Task: estimate the OFR2 result for NiPd2ZrSi4 (space group Pm) (remark: doubtful: it includes the strain energy of another functional's geometry).
Answer: energy of formation -0.47 eV/atom

Q: What does r2SCAN+rVV10 give for MnMg3Te4 (space group P-4m2)?
A: The mean Bader charge (Mg) is 1.60 e, the mean Bader charge (Mn) is 0.98 e and the mean Bader charge (Te) is -1.45 e.

Task: estimate the RPBE result for a Sc2CO(10-14) slab (space group R-3m).
Answer: adsorption energy of N by RPBE -0.20 eV

Q: What does r2SCAN+rVV10 give for La2Ba3Ge2Se4 (space group R3m)?
A: The volume is 30.7 Å³/atom.